Task: estimate the r²SCAN result for HfIr2 (space group Cmmm).
Answer: magnetic moment per atom 0.00 μB per atom

Q: What does PBEsol+D3 give for trigonal Cs3F2Br (space group P-3m1) ((10-10) in-plane biaxial strain of -1.5%)?
A: The calculated Eg^dir is 4.375 eV.

Q: What does r²SCAN give for orthorhombic NaLiCuOF2 (space group Amm2)?
A: The density ρ is 3.93 g/cm³, the energy relative to the most stable decomposition products is 75 meV atom⁻¹, the E_coh is 4.08 eV atom⁻¹ and the N(EF) is 0.03 per eV per atom.

Q: What does r²SCAN give for tetragonal WFeNi2 (space group I4/mmm)?
A: The magnitude of e²qQ/h at the Ni site is 5.71 MHz and the Ni NQR frequency ν_NQR (highest line) is 2.85 MHz.

Task: estimate the r²SCAN result for orthorhombic ordered Sr0.5Ca1.5Pt (space group Pmc21).
Answer: average Bader charge of Sr 1.23 e, average Bader charge of Ca 1.26 e and average Bader charge of Pt -2.50 e

Q: What does r²SCAN give for cubic HgNi (space group Pm-3m)?
A: The average DOS within approximately ±0.2 eV of the Fermi level is 0.594 states/eV per atom and the Fermi velocity averaged over the Fermi surface is 5.666 10⁵ m/s.

Task: estimate the r²SCAN result for Hf3Zr3CuSb2 (space group P-62m).
Answer: maximum ρλ over the transport axes 41.6 ×10⁻¹⁶ Ω m²

Task: estimate the r²SCAN result for monoclinic Ca4Sn5Ge2 (space group P2/m).
Answer: CIELAB lightness L* 76, CIE a* 4, CIELAB b* -2 and C* (CIELAB color) 5

Q: What does r²SCAN give for monoclinic Au6Ga2Ge (space group C2/m)?
A: The Fermi-level DOS including spin-orbit effects is 0.32 per eV per atom.

Task: estimate the r²SCAN+rVV10 result for Pbcn FeAl3Si2(001) on Pm-3m BaSnO3(100) (remark: this method failed a lab check: work of separation).
Answer: W_sep 4.12 J/m2

Q: What does r²SCAN give for NaCrPaS4 (space group Imma)?
A: The volume per atom is 23.0 Å3/atom.

Q: What does r²SCAN with HSE06 band edges give for vanadium on the lithium site in tetragonal Li8N2Te (space group I41md) (Wyckoff position 8b at (0, 0.15, 0.18))?
A: The trap level Et − Ev (+4/+3) is 0.66 eV, the trap depth Ec − Et (+4/+3) is 2.73 eV, the trap level Et − Ev (+3/+2) is 1.21 eV, the trap depth Ec − Et (+3/+2) is 2.18 eV, the trap level Et − Ev (+2/+1) is 2.05 eV and the trap depth Ec − Et (+2/+1) is 1.33 eV.

Q: What does HSE06 give for m-lithium zirconate?
A: The clamped-ion dielectric permittivity ε(∞) is 3.70, the n is 1.92, the birefringence is 0.127, the reflectance in the transparent region below the gap is 0.100 and the electronic polarizability is 6.87 Å³ per formula unit.

Q: What does AM05 give for ZrAl2 (space group P6/mmm) (-4.5% uniaxial strain along [1-100])?
A: The lowest zone-centre optic mode frequency (negative when imaginary) is 137.8 cm-1.

Task: estimate the r²SCAN+U result for Sr3Fe2O4Cl2 (space group I4/mmm).
Answer: Vzz(Fe) 1.15 ×10²¹ V/m², EFG asymmetry (Fe) 0.00, Vzz(O) -4.34 ×10²¹ V/m², EFG asymmetry (O) 0.88, magnitude of e²qQ/h at the O site 2.69 MHz and O NQR frequency ν_NQR (highest line) 0.725 MHz

Q: What does r²SCAN give for V4CuAlC2 (space group P-6m2)?
A: The magnitude of e²qQ/h at the Al site is 12.6 MHz, the Al NQR frequency ν_NQR (highest line) is 3.77 MHz, the Vzz(C) is 0.10 ×10²¹ V/m² and the EFG asymmetry (C) is 0.00.

Q: What does r²SCAN give for tetragonal BaSc2Sn2O (space group P4/mmm)?
A: The C_abs/V of a small sphere in water (400–700 nm) is 16 μm²/μm³ and the C_abs/V of a small sphere in water (700–1350 nm) is 6.5 μm²/μm³.

Q: What does HSE06 give for TiNiCu2 (space group P21/m) (+1% biaxial strain in the (001) plane)?
A: The calculated band gap is 0.00 eV.

Q: What does r²SCAN+rVV10 give for cubic ordered Hg0.125Cd0.875Te (space group F-43m)?
A: The average linear thermal expansion coefficient at 300 K is 4.6 ppm/K, the mean αL (300–1000 K) is 4.8 ppm/K, the fully quasi-harmonic thermal expansion coefficient at 300 K is 4.8 ppm/K, the Gruneisen constant at 300 K is 0.50, the isochoric temperature derivative of pressure at 300 K is 0.58 MPa/K and the zero-point volume expansion is 0.26 % of volume.

Task: estimate the r²SCAN result for orthorhombic Mn5B6 (space group Cmmm).
Answer: magnetic moment per atom 1.03 μB per atom

Task: estimate the r²SCAN result for Mg8Pt2In (space group C2/m).
Answer: reflectance (λ = 450 nm) 69 %, reflectance (λ = 550 nm) 75 %, reflectance (λ = 633 nm) 76 % and reflectance (λ = 650 nm) 75 %

Q: What does r²SCAN give for orthorhombic ScZr3Ru4 (space group Pmmm)?
A: The free-carrier plasma frequency is 5.02 eV, the root-mean-square Fermi velocity is 8.05 ×10⁵ m/s, the figure of merit ρ0λ is 16.2 ×10⁻¹⁶ Ω m², the ħω_p,min is 4.57 eV, the largest principal plasma frequency is 5.30 eV and the electrical resistivity times electron mean free path (ρ·λ) for transport along the best axis is 14.3 ×10⁻¹⁶ Ω m².

Task: estimate the PBEsol result for orthorhombic MnGeSb2O8 (space group Cmmm) (remark: not the ground state; without LO-TO splitting).
Answer: ω_max(Γ) 685 cm-1

Q: What does vdW-DF2 give for InYTe2 (space group R3m)?
A: The lowest zone-centre optic mode frequency (negative when imaginary) is 41.70 cm-1.